Simulation summary

We ran r2SCAN on CsCl-type PdCu and found that its mean coefficient of linear thermal expansion at T = 300 K is 12.94 ppm/°C, its Grüneisen parameter at 300 K is 2.248, its constant-pressure heat capacity at 300 K is 49.50 J/(mol K) and its third-law entropy at 298.15 K is 70.48 J/(mol K). When rock-salt strontium sulfide (SrS) (Fm-3m) is calculated with PBEsol, the mean coefficient of linear thermal expansion at T = 300 K is 13.35 ppm/°C, the Grüneisen parameter at 300 K is 1.452, the constant-pressure heat capacity at 300 K is 48.08 J/(mol K) and the third-law entropy at 298.15 K is 67.74 J/(mol K). Measurements on SrS (Fm-3m) find a linear thermal expansion coefficient of 14 10⁻⁶/K (rock salt, 298 K), a heat capacity of 48.7 J/(mol K) (298 K) and a standard entropy of 16.3 cal/(mol K) (298.15 K, low-temperature calorimetry). When B3 titanium nitride (TiN) is calculated with PBEsol, the mean coefficient of linear thermal expansion at T = 300 K is 3.312 ppm/°C, the Grüneisen parameter at 300 K is 0.816, the constant-pressure heat capacity at 300 K is 37.42 J/(mol K) and the third-law entropy at 298.15 K is 33.00 J/(mol K). As measured, TiN (Fm-3m) has a heat capacity of 39 J/(mol K) (298 K). As measured, TiN (rock-salt, Fm-3m) has a standard entropy of 30.11 J/(mol K) (298 K). As measured, TiN (δ, Fm-3m) has a linear thermal expansion coefficient of 9.35 10⁻⁶/K (293 to 1273 K). When RuRh3 (Pm-3m) is calculated with PBEsol, the mean coefficient of linear thermal expansion at T = 300 K is 7.624 ppm/°C, the Grüneisen parameter at 300 K is 2.366, the constant-pressure heat capacity at 300 K is 98.60 J/(mol K) and the third-law entropy at 298.15 K is 122.76 J/(mol K). When V3Mo (Fm-3m) is calculated with PBEsol, the mean coefficient of linear thermal expansion at T = 300 K is 7.199 ppm/°C, the Grüneisen parameter at 300 K is 1.604, the constant-pressure heat capacity at 300 K is 96.08 J/(mol K) and the third-law entropy at 298.15 K is 111.44 J/(mol K). When PtS (P42/mmc) is calculated with r2SCAN, the mean coefficient of linear thermal expansion at T = 300 K is 3.897 ppm/°C, the Grüneisen parameter at 300 K is 0.830, the constant-pressure heat capacity at 300 K is 43.32 J/(mol K) and the third-law entropy at 298.15 K is 55.94 J/(mol K). In the lab, PtS (P42/mmc) shows a heat capacity of 43.4 J/(mol K) (cooperite (B17), 298 K) and a standard entropy of 13.16 cal/(mol K) (cooperite, 298.15 K). When chalcopyrite cadmium silicon phosphide (CdSiP2) is calculated with r2SCAN, the mean coefficient of linear thermal expansion at T = 300 K is 4.689 ppm/°C, the Grüneisen parameter at 300 K is 0.707, the constant-pressure heat capacity at 300 K is 85.24 J/(mol K) and the third-law entropy at 298.15 K is 105.28 J/(mol K). Experimentally, it has a linear thermal expansion coefficient of 11 10⁻⁶/K (along a, 300 to 570 K) and a standard entropy of 122.2 J/(mol K). We ran PET-OMAD-S (machine-learned potential) on AuIn2 (Fm-3m) and found that its mean coefficient of linear thermal expansion at T = 300 K is 20.77 ppm/°C, its Grüneisen parameter at 300 K is 2.417, its constant-pressure heat capacity at 300 K is 76.74 J/(mol K) and its third-law entropy at 298.15 K is 142.95 J/(mol K). We ran PBEsol on Ba3SrSi8 (R32) and found that its mean coefficient of linear thermal expansion at T = 300 K is 11.17 ppm/°C, its Grüneisen parameter at 300 K is 1.274, its constant-pressure heat capacity at 300 K is 277.0 J/(mol K) and its third-law entropy at 298.15 K is 385.2 J/(mol K). When calcite-type scandium borate (ScBO3) is calculated with PBEsol, the mean coefficient of linear thermal expansion at T = 300 K is 4.668 ppm/°C, the Grüneisen parameter at 300 K is 0.876, the constant-pressure heat capacity at 300 K is 80.00 J/(mol K) and the third-law entropy at 298.15 K is 69.30 J/(mol K). Experiment gives it a linear thermal expansion coefficient of 9.72 10⁻⁶/K (calcite type, along c, 298 K). When YIn (R-3m) is calculated with PBEsol, the mean coefficient of linear thermal expansion at T = 300 K is 14.77 ppm/°C, the Grüneisen parameter at 300 K is 1.760, the constant-pressure heat capacity at 300 K is 50.50 J/(mol K) and the third-law entropy at 298.15 K is 88.24 J/(mol K). When CsI (cesium iodide) (Fm-3m) is calculated with LDA, the mean coefficient of linear thermal expansion at T = 300 K is 29.25 ppm/°C, the constant-pressure heat capacity at 300 K is 51.50 J/(mol K) and the third-law entropy at 298.15 K is 121.04 J/(mol K). In the lab, CsI (Pm-3m) shows a linear thermal expansion coefficient of 48.6 10⁻⁶/K (300 K), a heat capacity of 52 J/(mol K) (300 K) and a standard entropy of 123 J/(mol K) (298 K). We ran PET-OMAD-S (machine-learned potential) on YScS2 (P4/mmm) and found that its mean coefficient of linear thermal expansion at T = 300 K is 10.93 ppm/°C, its Grüneisen parameter at 300 K is 1.626, its constant-pressure heat capacity at 300 K is 91.84 J/(mol K) and its third-law entropy at 298.15 K is 111.20 J/(mol K). When fluorite-type PtSn2 (Fm-3m) is calculated with r2SCAN, the mean coefficient of linear thermal expansion at T = 300 K is 11.67 ppm/°C, the Grüneisen parameter at 300 K is 2.096, the constant-pressure heat capacity at 300 K is 75.15 J/(mol K) and the third-law entropy at 298.15 K is 129.57 J/(mol K).